Calculated properties

- Sc2AuAl (P4/mmm): r²SCAN resistivity times mean free path along worst axis 17.8 ×10⁻¹⁶ Ω m²
- VCr2Mn (F-43m): r²SCAN (remark: metallic, and in good metals electrons carry most of the heat) bulk over shear modulus 0.96, longitudinal sound speed 6.03 km/s, transverse sound speed 3.99 km/s, mean sound speed 4.36 km/s, Debye temperature 550 K, minimum lattice thermal conductivity 1.4 W/(m K)